First-principles data

DFT (PBEsol) predicts that TiNbC [R3m] has a unit cell volume (hexagonal axes, Z = 3) of 120.0 Å³.

PET-OMat-S+D3(BJ) (machine-learned potential) predicts that ordered Al0.75Ga0.25Te0.5Se0.25S0.25 [Cm] has a unit cell volume (16 atoms) of 430.5 Å³ and a volume per atom of 26.91 Å³.

DFT (LDA) gives Sb2SeTe2 [R3m] a unit cell volume (hexagonal axes, Z = 3) of 438.6 Å³.

PET-OMAD-S+D3(BJ) (machine-learned potential) gives AlBN2 [P-3m1] a unit cell volume (8 atoms) of 96.55 Å³.

DFT (r2SCAN) predicts that 2H-BaNiO3 [P63/mmc] has a unit cell volume of 132.1 Å³ and a number of formula units Z of 2.

r2SCAN+rVV10 gives Ca35ZrN12Te18 [P1] a unit cell volume (Z = 1) of 1617 Å³.

DFT (PBEsol) predicts that monoclinic MoO2 [P21/c] has a unit cell volume (Z = 4) of 130.1 Å³.

PET-OMAD-S (machine-learned potential) predicts that SiGe [C2/c] has a unit cell volume of 308.5 Å³ and a number of formula units Z of 8.

PET-MAD-S 1.6 (machine-learned potential) predicts that Si6GeCSn4 [C2] has a unit cell volume (24 atoms) of 543.7 Å³.

hybrid DFT (HSE06) predicts that chalcopyrite-type LiPN2 has a unit cell volume of 147.8 Å³ and a number of formula units Z of 4.

DFT (r2SCAN) gives Bi2MnTiO6 [P21] a unit cell volume of 576.8 Å³ and a number of formula units Z of 4.

DFT (PBEsol) gives YSbTe [I4/mmm] a unit cell volume of 326.8 Å³ and a number of atoms in the cell of 12.

DFT (r2SCAN) predicts that Ba8Au3In2 [Cmmm] has a unit cell volume of 1106 Å³ and a number of formula units Z of 2.

HSE06+D3 predicts that CdBr2 [Cmcm] has a unit cell volume of 375.2 Å³ and a number of formula units Z of 4.

DFT (r2SCAN) gives Cr2CuAgSbS6 [C2] a unit cell volume of 485.7 Å³ and a number of formula units Z of 2.

DFT (r2SCAN) gives YAlN2 [P4/mmm] a unit cell volume of 48.33 Å³ and a number of atoms in the cell of 4.

PET-OMAD-S (machine-learned potential) predicts that ordered Cd0.25Mg0.75Se [R-3m] has a unit cell volume (hexagonal axes) of 498.9 Å³ and a number of atoms in the cell of 24.

DFT (r2SCAN) gives CaRh3GaGe [P-6m2] a unit cell volume (Z = 1) of 102.5 Å³.

r2SCAN+SOC gives ZnIn2S2Se2 [P1] a unit cell volume of 180.8 Å³ and a number of atoms in the cell of 7.

SevenNet-l3i5 (machine-learned potential) gives Nb3Co3Ge2Si [P-62m] a unit cell volume of 126.8 Å³ and a number of formula units Z of 1.

DFT (r2SCAN) gives YPt2 [Fd-3m] a unit cell volume of 447.1 Å³ and a number of atoms in the cell of 24.

PET-OMat-S (machine-learned potential) gives Ni2CuSn [Pmmn] a unit cell volume (Z = 2) of 106.2 Å³ and a volume per atom of 13.28 Å³.

PET-OMat-S (machine-learned potential) gives UV2O6 [C2/m] a unit cell volume (Z = 2) of 222.4 Å³.

WC predicts that CaCN2 [R-3m] has a unit cell volume (hexagonal axes, Z = 3) of 172.6 Å³.